Simulation summary

With DFT (r2SCAN), we obtain for BaSrAgZn in F4̄3m a cell volume V of 509.8 Å³ and a number of formula units Z of 4.
With DFT-PBEsol, we obtain for ordered Zn₀.₅Cd₀.₅Te in P4̄m2 a unit cell volume of 123.9 Å³, a number of atoms in the cell of 4 and a volume per atom of 30.97 Å³.